DFT results

Calculations on trigonal PtSSe (space group P3m1, no. 156) with PBE+D3(BJ) yield a shear modulus (Hill average) of 29.84 GPa, a Young's modulus (Hill average) of 75.82 GPa, an elastic constant C11 of 162.6 GPa, an elastic constant C12 of 62.14 GPa, an elastic constant C13 of 28.89 GPa and an elastic constant C33 of 44.92 GPa.